DFT results

- ordered Ge0.5Si0.5O2 in #20: r2SCAN lowest zone-centre optic mode frequency (negative when imaginary) 64.66 cm^-1
- Ag4GaZn2 in #65: r2SCAN shear modulus μ 28.4 GPa, elastic modulus 77.3 GPa, Poisson's ratio σ 0.36, crystal density 8.80 g cm⁻³, bulk modulus B 91.0 GPa, A^U 1.4
- Ca2Ge4NiPt3 in #115: r2SCAN cell volume per atom 18 A^3/atom
- ZnSiAs2 in R3m: r2SCAN real part of the dielectric function at 633 nm 11, ε2 at 633 nm 4.1
- C14 MoBe2 in P63/mmc: r2SCAN calculated bandgap 0.0 eV
- La4Pt2Bi in I-42d: r2SCAN+rVV10 magnetic moment 0.0 μB/atom
- Mg0.6875Hg0.3125Se/In0.5625Ga0.4375P0.375Sb0.625 interface, pseudomorphic on InAs(110): HSE06 with spin–orbit coupling valence band step from In0.5625Ga0.4375P0.375Sb0.625 to Mg0.6875Hg0.3125Se -1.40 eV, calculated band gap Eg of Mg0.6875Hg0.3125Se 1.81 eV, calculated band gap Eg of In0.5625Ga0.4375P0.375Sb0.625 0.467 eV
- Ce2Rb3S6U in #12: HSE06 calculated bandgap 1.2 eV